DFT results

Compound & Symmetry & Functional & Remark & Result \\
\hline
Ti$_{8}$MnSn$_{2}$ & Immm, #71 & DFT-r2SCAN & - & unit-cell volume (22 atoms) 383.9 Å³; volume per atom 17.45 Å³ \\
Y$_{3}$Au$_{2}$ & P4/mbm, #127 & DFT-PBEsol & - & unit-cell volume (10 atoms) 243.5 Å³; volume per atom 24.35 Å³ \\
CdHg$_{3}$Zn$_{4}$Se$_{8}$ & P3m1, #156 & DFT-r2SCAN & - & unit-cell volume (16 atoms) 414.8 Å³ \\
CsGd(SO$_{4}$)$_{2}$ (cesium gadolinium sulfate) & R32, #155 & DFT-r2SCAN & - & unit-cell volume (hexagonal axes, 36 atoms) 615.6 Å³ \\
Sc$_{3}$TaNb$_{2}$C$_{6}$ & C2/m, #12 & DFT-r2SCAN & - & unit-cell volume 281.9 Å³; number of atoms in the cell 24 \\
K2PtTe2 & Cmc21 & DFT-PBEsol & - & unit-cell volume (Z = 4) 652.9 Å³ \\
Rb2In2As2O & C2/m & DFT (LDA) & - & unit-cell volume (14 atoms) 361.2 Å³ \\
V$_{2}$Mn$_{4}$Al$_{3}$ & I4/mmm, #139 & DFT-r2SCAN & - & unit-cell volume (Z = 2) 248.0 Å³; volume per atom 13.78 Å³ \\
Ag$_{8}$BiRh$_{7}$S$_{16}$ & Cm, #8 & HSEsol & - & unit-cell volume 1245 Å³; number of atoms in the cell 64 \\
ZrSiO4 & P63mc & MACE-MPA-0 (machine-learned potential) & - & unit-cell volume (Z = 2) 290.0 Å³ \\
Au$_{6}$LiAg & Cmmm, #65 & HSE12 & - & unit-cell volume (16 atoms) 273.7 Å³ \\
Rb2LiGaF6 & Fm-3m & DFT-PBEsol & - & unit-cell volume 542.4 Å³; number of formula units Z 4 \\
Re$_{2}$SSe$_{3}$ & P3m1, #156 & DFT (LDA) & - & unit-cell volume 107.6 Å³; number of formula units Z 1 \\
CsHf$_{3}$Bi$_{4}$Sb & P6/mmm, #191 & DFT-r2SCAN & - & unit-cell volume 303.1 Å³; number of atoms in the cell 9; volume per atom 33.68 Å³ \\
vacancy-ordered double perovskite rubidium hexaiodoplatinate & - & r2SCAN+rVV10 & - & unit-cell volume (36 atoms) 1397 Å³ \\
Ti$_{2}$TaSn & P4$_{2}$/mmc, #131 & DFT-PBEsol & - & unit-cell volume (Z = 2) 141.3 Å³ \\
Al$_{5}$P$_{2}$AsSb$_{2}$ & Cc, #9 & DFT-PBEsol & doubtful: it relaxed to a cell whose proportions differ from the given one's by over 8% & unit-cell volume 964.7 Å³; number of formula units Z 4 \\
Ag$_{2}$CuSbSe$_{4}$ & I-4, #82 & r2SCAN+rVV10 & - & unit-cell volume (Z = 2) 406.2 Å³ \\
W2Ir3B5 & Imm2 & r2SCAN+rVV10 & - & unit-cell volume (20 atoms) 211.4 Å³; volume per atom 10.57 Å³ \\
Ba$_{2}$MgCd & P4/mmm, #123 & DFT-r2SCAN & - & unit-cell volume (4 atoms) 159.2 Å³ \\
Na$_{2}$ZnSbI & P4/nmm, #129 & DFT-r2SCAN & - & unit-cell volume (Z = 2) 278.4 Å³ \\
CaCdCl$_{4}$ & C2/m, #12 & PET-OMat-S+D3(BJ) (machine-learned potential) & - & unit-cell volume (12 atoms) 315.4 Å³ \\
MgPd$_{2}$Sn & Fm-3m, #225 & DFT-PBEsol & - & unit-cell volume 263.2 Å³; number of formula units Z 4 \\
Ga5Al3P8 & R3m & DFT-PBEsol & - & unit-cell volume (hexagonal axes, 48 atoms) 971.9 Å³; volume per atom 20.25 Å³ \\
Cs$_{2}$InGaF$_{6}$ & Fm-3m, #225 & DFT-r2SCAN & - & unit-cell volume 757.2 Å³; number of formula units Z 4 \\
Ba$_{2}$ZrTiO$_{6}$ & Pmm2, #25 & DFT-PBE & - & unit-cell volume (10 atoms) 140.9 Å³ \\
β-ditantalum nitride & - & PET-MAD-S 1.6 (machine-learned potential) & - & unit-cell volume (9 atoms) 120.1 Å³ \\
Mn$_{2}$Ti$_{3}$AlS$_{8}$ & R-3m, #166 & HISS & - & unit-cell volume (hexagonal axes) 826.2 Å³; number of formula units Z 3 \\
H$_{2}$Cd$_{2}$O$_{3}$ & P-3m1, #164 & r2SCAN+D3(BJ) & - & unit-cell volume 76.27 Å³; number of atoms in the cell 7; volume per atom 10.90 Å³ \\
Pd$_{13}$Ge$_{2}$ & P-1, #2 & DFT-r2SCAN & - & unit-cell volume 224.1 Å³; number of formula units Z 1; volume per atom 14.94 Å³ \\
Sn$_{3}$SiO$_{8}$ & Pmmm, #47 & DFT-PBEsol & - & unit-cell volume 133.9 Å³; number of formula units Z 1 \\
Ge$_{2}$TiCl$_{8}$ & C2/m, #12 & r2SCAN+rVV10 & - & unit-cell volume 566.0 Å³; number of formula units Z 2 \\